DFT results

At the r2SCAN+rVV10 level, a-Na₂O-K₂O-BaO-Al₂O₃-P₂O₅ (molar ratio 12.1:13.5:15.9:4.3:54.2) (remark: a learned potential made the glass) shows a mass density ρm of 2.85 g/cc.

At the DFT-r2SCAN level, Fe₇Ge₃ in C2/m shows a crystallographic density Dx of 8.05 g/cc, a decomposition energy ΔEd (compound minus competing phases) of 61 meV atom⁻¹, an E_coh per atom of 4.44 eV/atom and a total DOS at the Fermi energy of 0.51 per eV per atom.